Computed values

Calculations on zirconium iridium silicide (ZrIrSi) (Pnma, #62) with DFT-r2SCAN yield a specific surface energy of the easiest face in its most favourable termination of 2.18 J m-2.